DFT results

Formula & Space group & Case & Functional & Remark & Result \\
\hline
NbRu4Sn3 & I4/mmm & 99Ru Mössbauer spectrum & r2SCAN & - & Ru Mössbauer isomer shift with respect to ruthenium metal -0.62 mm/s; ruthenium nuclear quadrupole coupling e²Qq 0.13 mm/s; principal component of the electric field gradient at the ruthenium site 1.66 ×10²¹ V/m²; η$_{Q}$(Ru) 0.14 \\
In$_{2}$Sb & P$\bar{3}$m1, trigonal & - & r2SCAN+rVV10 & - & elastic modulus c$_{11}$ 64.7 GPa; elastic modulus c$_{12}$ 37.0 GPa; elastic modulus c$_{13}$ 28.6 GPa; elastic modulus c$_{33}$ 61.1 GPa; elastic modulus c$_{44}$ 20.7 GPa; elastic modulus c$_{14}$ -3.7 GPa \\
NaSr$_{2}$OsO$_{6}$ & P2$_{1}$/c, monoclinic & - & r2SCAN & - & principal component of the electric field gradient at the sodium site 0.58 ×10²¹ V/m²; η$_{Q}$(Na) 0.45; magnitude of e²qQ/h at the Na site 1.46 MHz; highest Na NQR frequency 0.755 MHz; principal component of the electric field gradient at the strontium site -3.81 ×10²¹ V/m²; η$_{Q}$(Sr) 0.43 \\
U2Pt2In & P4/mbm & (100) surface, 3.8 Å film & HSE06 & not the ground state & average DOS within approximately ±0.2 eV of the Fermi level 0.644 states/eV per atom; spin polarisation near the Fermi level -4.36 %; max. atomic spin moment m$_{s}$ 2.261 μ_B \\
Ni$_{2}$GaSi & P4/mmm, tetragonal & - & r2SCAN & - & V/N 11 Å³/atom \\
W$_{2}$SO$_{5}$ & P4mm, tetragonal & - & TM & doubtful: it relaxed to a cell whose proportions differ from the given one's by over 8% & V/N 18 Å³/atom \\
In$_{2}$Te & C2/m, monoclinic & -4.5% biaxial strain in the (001) plane, other dimensions held & r2SCAN & - & lowest q = 0 optical phonon frequency ν$_{opt}$ (minus sign if imaginary) 22.73 1/cm \\
La2CoIn & P4/mmm & - & r2SCAN & - & CIELAB lightness L* 81; CIELAB a* -1; CIELAB yellow-blue coordinate b* 0.00; chroma C* 1 \\
BaCa$_{2}$LaAu & P4/mmm, tetragonal & - & r2SCAN & - & ε″ (interband, 0.5 eV) 48; ε″ (interband, 0.75 eV) 31; ε″ (interband, 1 eV) 28; ε″ (interband, 1.25 eV) 22; ε″ (interband, 1.5 eV) 17; ε″ (interband, 2 eV) 11 \\
Ni$_{4}$Cu$_{2}$Zn & C2/m, monoclinic & - & r2SCAN & - & theoretical E$_{gap}$ 0.0 eV \\
β-SeO2 & Pmc21 & (100) surface, ending in half a plane of SeO over O, from the bulk band edges & r2SCAN+rVV10 & - & VBM depth below vacuum 7.4 eV \\
c-silicon & - & Au–Mn complex (Au$_{Si}$–Mn$_{i}$) & HSE06 & Au_Si–Mn_i(+2) may not be converged; at or just beyond a band edge in HSE06 & trap level E$_{t}$ − E$_{v}$ (2+/+) -0.07 eV; trap depth E$_{c}$ − E$_{t}$ (2+/+) 1.21 eV \\
CaMgGe2O6 & C2/c & (110) surface, ending in O over Mg, from the bulk band edges & r2SCAN & - & conduction band minimum below the vacuum level 3.6 eV \\
GaS$_{2}$ & P$\bar{4}$m2, tetragonal & - & r2SCAN+rVV10 & - & enthalpy of formation -0.4 eV atom⁻¹ \\
KLiNbBr6 & C2/c & - & r2SCAN+rVV10 & - & mean net atomic charge of K from Bader analysis 0.86 e; mean net atomic charge of Li from Bader analysis 0.91 e; mean net atomic charge of Nb from Bader analysis 1.99 e; mean net atomic charge of Br from Bader analysis -0.63 e \\
(001)-oriented RbMg$_{4}$Bi$_{3}$ surface & P4/mmm, tetragonal & - & r2SCAN+rVV10 & - & VBM depth below vacuum 2.7 eV \\
Ga$_{2}$SeS$_{2}$ & Cc, monoclinic & - & r2SCAN & - & E above hull 10 meV atom⁻¹; cohesion energy 3.59 eV atom⁻¹; density ρ 4.07 g cm⁻³ \\
MgZr$_{3}$Ir$_{2}$NiIn$_{2}$ & Amm2, orthorhombic & - & PBEsol & without LO-TO splitting & maximum zone-center phonon frequency (no LO-TO splitting) 319 1/cm \\
AlN & P42/mnm & interstitial N & r2SCAN with HSE06 band edges & - & trap level E$_{t}$ − E$_{v}$ (2+/+) 0.37 eV; trap depth E$_{c}$ − E$_{t}$ (2+/+) 4.84 eV; trap level E$_{t}$ − E$_{v}$ (+/0) 1.68 eV; trap depth E$_{c}$ − E$_{t}$ (+/0) 3.53 eV; trap level E$_{t}$ − E$_{v}$ (0/-) 2.30 eV; trap depth E$_{c}$ − E$_{t}$ (0/-) 2.90 eV \\
Hf$_{2}$TiSiO$_{8}$ & P2/m, monoclinic & at 9 GPa & PET-MAD-S 1.6 (machine-learned potential) & - & V/N 10 Å³/atom \\
LiBiSeI2 & P3m1 & - & r2SCAN+D4 & - & density ρ 5.37 g cm⁻³ \\
(100)-oriented Cr$_{3}$Ga surface & Pm$\bar{3}$n, cubic & terminated by a half-occupied layer of Cr, with Cr$_{2}$Ga beneath & r2SCAN & - & mean in-plane tensile surface stress 1.2 N/m \\
(01$\bar{1}$)-oriented BiPd$_{2}$O$_{4}$ surface & P$\bar{1}$, triclinic & O-terminated, with O and Bi beneath & r2SCAN & - & workfunction 4.9 eV \\
ZrTi$_{2}$Co & Cmcm, orthorhombic & - & r2SCAN & - & α²F-weighted log-average phonon energy from r2SCAN 15.8 meV; London magnetic penetration depth of the defect-free crystal from r2SCAN 80 nm; ξ$_{clean}$ (r²SCAN) 15 nm; superconducting gap variation over the Fermi surface (r2SCAN) 35 %; r2SCAN-calculated λ × mean-squared phonon energy 345 meV² \\
CsH$_{2}$N & Cm, monoclinic & +1% biaxial strain in the (100) plane & HSE06 & - & V/N 20 Å³/atom \\
PtSnSe & P213 & at 600 K & r2SCAN & - & 50% quantile of the κ$_{L}$-weighted phonon frequency distribution 44 1/cm; 90% quantile of the κ$_{L}$-weighted phonon frequency distribution 83 1/cm \\
CaZnBi & C2/m, monoclinic & - & r2SCAN+rVV10 & - & CIELAB lightness L* 76; CIELAB a* -1; CIELAB yellow-blue coordinate b* -4; chroma C* 4 \\
NaTl(BF$_{4}$)$_{2}$ & P$\bar{3}$, trigonal & - & r2SCAN & - & mean net atomic charge of Na from Bader analysis 0.92 e; mean net atomic charge of Tl from Bader analysis 0.94 e; mean net atomic charge of B from Bader analysis 2.52 e; mean net atomic charge of F from Bader analysis -0.86 e \\
Mg2HfO4 & C2/m & at 600 K & r2SCAN & - & cubic-to-harmonic force ratio in percent at classical thermal displacements 21; percent 4-phonon contribution to τ⁻¹ of heat-carrying phonons 16; wave-like tunneling share of κ$_{L}$ in percent 8 \\
Mo$_{2}$SbTe$_{3}$ & P$\bar{3}$m1, trigonal & - & rev-vdW-DF2 & - & V/N 24 Å³/atom \\
MgHfF$_{6}$ & R$\bar{3}$, rhombohedral & on the lattice of MgTiF6 & PBEsol & - & lowest q = 0 optical phonon frequency ν$_{opt}$ (minus sign if imaginary) 73.59 1/cm \\
ordered CdTe$_{0.25}$Se$_{0.25}$S$_{0.5}$ & I$\bar{4}$2m & H interstitial (H$_{\mathrm{i}}$) & r2SCAN+rVV10 with HSE06 band edges & - & trap level E$_{t}$ − E$_{v}$ (+/-) 1.45 eV; trap depth E$_{c}$ − E$_{t}$ (+/-) 0.14 eV \\